Computed values

Calculations on Pb2Ce2N2Se3 (R-3m, no. 166) (temperature: 600, bands: hse06, carriers: electrons, doping: 19) with AMSET without the carriers' screening of phonons (r²SCAN's bands fitted to HSE06's, with spin-orbit coupling) yield a mobility of electrons at 600 K by AMSET of 0.0 cm²/(V s), a mobility of electrons at 600 K by AMSET along the second-best axis of 0.0 cm²/(V s), a share of polar phonons in the pure crystal's scattering of electrons at 600 K of 73 %, a rate at which polar phonons scatter electrons in the pure crystal at 600 K of 292.9 per ps, a mobility with 10¹⁹ electrons per cm³ at 600 K by AMSET of 0.0 cm²/(V s) and a conductivity with 10¹⁹ electrons per cm³ at 600 K by AMSET of 0.00 S/cm.
With AMSET without the carriers' screening of phonons (r²SCAN's bands fitted to HSE06's, with spin-orbit coupling), we obtain for Ba2AuP (Fm-3m, no. 225) (temperature: 600, bands: hse06, carriers: electrons, doping: 19) a mobility of electrons at 600 K by AMSET of 128 cm²/(V s), a mobility of electrons at 600 K by AMSET along the second-best axis of 128 cm²/(V s), a share of polar phonons in the pure crystal's scattering of electrons at 600 K of 96 %, a rate at which polar phonons scatter electrons in the pure crystal at 600 K of 70.8 per ps, a mobility with 10¹⁹ electrons per cm³ at 600 K by AMSET of 117 cm²/(V s) and a conductivity with 10¹⁹ electrons per cm³ at 600 K by AMSET of 188 S/cm.
With AMSET without the carriers' screening of phonons (r²SCAN's bands fitted to HSE06's, with spin-orbit coupling), we obtain for defect chalcopyrite HgGa2S4 (I-4, no. 82) a mobility of electrons at 600 K by AMSET of 44 cm²/(V s), a peak power factor with electrons at 600 K by AMSET of 2.9 μW/(cm K²), a Seebeck coefficient with 10¹⁹ electrons per cm³ at 600 K by AMSET of -205 μV/K, a peak figure of merit with electrons at 600 K for an assumed lattice of 0.15, a mobility of electrons at 600 K by AMSET along the second-best axis of 47 cm²/(V s) and a rate at which polar phonons scatter electrons in the pure crystal at 600 K of 160.6 per ps.